Computed values

According to DFT-HSE06, Mg2CoCuN2 in #47 has a magnetic moment per formula unit of 0.00 μB. According to RPBE, MnCd in #221 (remark: not the ground state) has a magnetic moment per formula unit of 3.94 μB. According to HSE06+D3, Mg3RuI8 in P63mc has a magnetic moment per formula unit of 0.00 μB. At the DFT-HSE06 level, LaYMn4Si4 in #65 (remark: another spin order may be lower) shows a magnetic moment per formula unit of 15.97 μB. At the DFT-r2SCAN level, Sr2LaF7 in Imm2 shows a magnetic moment per formula unit of 0.00 μB. According to DFT-PBEsol, NiPtCu in P3m1 (remark: another spin order may be lower) has a magnetic moment per formula unit of 0.58 μB. At the r2SCAN+U+rVV10 level, Rb2W2NCl5 in #123 shows a magnetic moment per formula unit of 0.00 μB. At the DFT-r2SCAN level, NiAl9 in #123 shows a magnetic moment per formula unit of 0.00 μB. According to r2SCANh, Ba2BeH6 in #225 has a magnetic moment per formula unit of 0.00 μB. According to DFT-PBEsol, MnZnSe2 in #164 (remark: another spin order may be lower) has a magnetic moment per formula unit of 4.81 μB. According to HSE06+D3, In(TeO3)F in P21/c has a magnetic moment per formula unit of 0.00 μB. According to TM, Mn2FeAl in #225 (remark: not the ground state) has a magnetic moment per formula unit of 7.11 μB. At the DFT-r2SCAN level, Cu2MnTe2 in #216 shows a magnetic moment per formula unit of 0.00 μB. According to HSEsol, La2CoNiO6 in #148 has a magnetic moment per formula unit of 3.0 μB. At the DFT-r2SCAN level, FeRhPdAl in #47 (remark: not the ground state) shows a magnetic moment per formula unit of 3.63 μB. According to DFT-r2SCAN, Ba3Mn2WO9 in P-3m1 has a magnetic moment per formula unit of 8.00 μB. According to r2SCANh, hexagonal GdInO3 (remark: the magnetic order is undecided) has a magnetic moment per formula unit of 2.33 μB. According to r2SCAN+rVV10, Sc2RuRh in #225 has a magnetic moment per formula unit of 0.00 μB. According to DFT-r2SCAN, TaSi2 in #66 has a magnetic moment per formula unit of 0.00 μB. According to DFT-r2SCAN, HfZrN2S in #156 has a magnetic moment per formula unit of 0.00 μB. According to DFT (LDA), CaCoNiPb2 in #131 (remark: another spin order may be lower) has a magnetic moment per formula unit of 1.12 μB. According to DFT (LDA), La4Ac2B2N7 in #12 has a magnetic moment per formula unit of 0.00 μB. At the DFT-r2SCAN level, ErCuGe in #186 (remark: 4f moments left out) shows a magnetic moment per formula unit of 0.00 μB. According to DFT-r2SCAN, ScBeSi in #187 has a magnetic moment per formula unit of 0.00 μB.